## VS2 (Fmm2)
r2SCAN+rVV10 results
formation energy: -1.0 eV per atom

## RhPb/AlGaAs<sub>2</sub>(110)
DFT-r2SCAN results
interfacial energy: 0.66 J m⁻²

## CuS2 on O-terminated diamond(110)
r2SCAN with HSE06 band edges results
remark: this method failed its lab check
φ<sub>Bn</sub>: 1.99 eV
φ<sub>Bp</sub>: 3.31 eV

## WAl6Ge (Pm-3)
DFT-r2SCAN results
bulk modulus B<sub>0</sub>: 125 GPa

## Rb2CuFeSe4 (Fddd)
r2SCAN + spin-orbit coupling results
local orbital moment on Cu for spin quantisation along the a axis: 0.001 μB
local orbital moment on Fe for spin quantisation along the a axis: 0.084 μB
orbital magnetic moment of copper with spins along the b axis: 0.005 μB

## Gd<sub>3</sub>SbO<sub>3</sub> (C2/m, #12), T/K = 600
DFT-r2SCAN results
lattice thermal conductivity (k<sub>L</sub>): 1.4 W/(m K)
isotope-pure lattice thermal conductivity (LTC): 1.4 W/(m K)
lattice thermal conductivity κ<sub>L</sub> for 100 nm grains: 1.2 W/(m K)
thermal diffusivity of the lattice: 0.66 mm²/s
isochoric heat capacity per unit volume: 2.08 MJ/(m³ K)
heat-capacity-weighted anharmonic phonon linewidth as a percentage of frequency: 7.2

## ordered ZrSe<sub>1.5</sub>S<sub>0.5</sub> (Pmn2<sub>1</sub>, #31), selenium-site vacancy, under growth conditions most conducive to the defect, on the 2a site at (0, 0.75, 0.37)
r2SCAN+rVV10 with HSE06 band edges results
remark: further charges may be stable
ΔE<sub>f</sub>(q = +2) with the Fermi energy at the VBM: 0.43 eV
ΔE<sub>f</sub>(q = +1) with the Fermi energy at the VBM: 1.43 eV

## Nb<sub>3</sub>Sb<sub>2</sub>Te<sub>5</sub> (I-43m, #217), (110)-oriented surface
r2SCAN+rVV10 results
remark: may be polar
γ<sub>surf</sub>: 1.1 J m⁻²

## CoNi<sub>3</sub>SiGe (P-6m2, #187)
DFT-r2SCAN results
average DOS within approximately ±0.2 eV of the Fermi level: 0.630 states/eV per atom

## Ca2Ni3P4 (P-4m2)
DFT-PBEsol results
formation energy: -0.9 eV per atom

## Ba<sub>2</sub>Ti<sub>6</sub>O<sub>11</sub>N<sub>2</sub> (C2/m, #12)
r2SCAN shifted to the HSE06 gap results
index of refraction at 589 nm approximately perpendicular to the bc-plane: 2.32
refractive index at 589 nm for light polarized along b: 2.49
refractive index (589 nm, 6° from c): 2.56

## SrLaON (Pmma, #51), T/K = 300
DFT-r2SCAN results
a-axis κ<sub>ph</sub> within one 100 nm crystallite: 8.8 W/(m K)
b-axis lattice thermal conductivity of a single 100 nm grain: 4.7 W/(m K)
intragrain lattice thermal conductivity along c for a grain size of 100 nm: 4.6 W/(m K)

## SrSiP<sub>2</sub> (C2/c, #15)
DFT-HSE06 results
theoretical band-gap energy: 1.6 eV

## K2CeUO6 (Fm-3m)
r2SCAN + spin-orbit coupling results
spin-splitting energy ΔE (VB): 0.00 meV
linear-in-k valence-band spin-splitting parameter: 0.00 eV Å
energy separation of the spin-split conduction bands: 0.00 meV
conduction band spin splitting parameter α<sub>c</sub>: 0.00 eV Å

## BeCdSi<sub>2</sub>As<sub>4</sub> (I-4, #82)
HSE06 + spin-orbit coupling results
undoped a-axis Seebeck coefficient at 900 K: -170 μV K⁻¹
intrinsic c-axis thermopower at 900 K: -181 μV K⁻¹

## C<sub>8</sub>H<sub>13</sub>N<sub>2</sub>O<sub>5</sub>P (Pc, #7)
r2SCAN+rVV10 results
single-crystal elastic constant C44: 10.5 GPa
single-crystal elastic constant C55: 2.7 GPa
single-crystal elastic constant C66: 11.5 GPa
single-crystal elastic constant C15: -1.0 GPa
single-crystal elastic constant C25: -1.9 GPa
single-crystal elastic constant C35: 0.8 GPa

## Ta<sub>10</sub>Al<sub>6</sub>B (P-31m, #162)
DFT-r2SCAN results
unscreened Drude plasma energy: 2.82 eV
unscreened plasma energy (minimum over polarisation directions): 2.17 eV
lowest plasmon energy ħω_pl: 19.92 eV
solar absorptance α<sub>s</sub> (opaque): 44 %
VLT (10 nm film): 20 %
spectral extent of optical hyperbolicity: 0.00 eV

## Rh3PtIn4 (I4/mmm)
DFT-r2SCAN results
remark: elastically unstable
single-crystal elastic constant C11: 266 GPa
single-crystal elastic constant C12: 103 GPa
single-crystal elastic constant C13: 135 GPa
single-crystal elastic constant C33: 238 GPa
single-crystal elastic constant C44: 75.0 GPa
single-crystal elastic constant C66: -20.9 GPa

## YMn₄Al₈ (0 0 1) (I4/mmm)
DFT-r2SCAN results
work function φ: 3.6 eV

## ordered In<sub>0.0625</sub>Ga<sub>1.9375</sub>O<sub>3</sub> (R3, #146)
B3LYP results
theoretical band gap with SOC: 4.51 eV
calculated density: 6.33 g/cm3
E<sub>compound</sub> − E<sub>competing</sub> phases: 68 meV atom⁻¹

## Li<sub>7</sub>N<sub>2</sub>Cl (R-3m, #166)
DFT-HSE06 results
theoretical band-gap energy: 2.5 eV

## Sc<sub>3</sub>Si<sub>5</sub>/Si(110), with Ge segregation
DFT-r2SCAN results
interfacial energy: 0.82 J m⁻²

## Fr2NaNiF6 (I4/mmm)
r2SCAN+U shifted to the HSE06 gap results
refractive index perpendicular to the c axis at 589 nm: 1.65
index of refraction for c-polarized light (589 nm): 1.58

## RaU(PO<sub>4</sub>)<sub>2</sub> (C2/c, #15)
r2SCAN+U results
valence band effective density of states N<sub>v</sub> at room temperature: 6.8e+20 per cm³
E(VB) − E(VB−1) in the spin channel of the valence-band maximum: 0.00 eV
energy separation between the spin-up and spin-down valence-band maxima: 1.62 eV